{"compound": "K2MgH3F", "space_group": "No. 71", "system": "at 3 gigapascals", "method": "r2SCAN meta-GGA", "maximum first-shell bond length around fluorine [angstrom]": 1.992, "(V − V0)/V0 [%]": -8.242}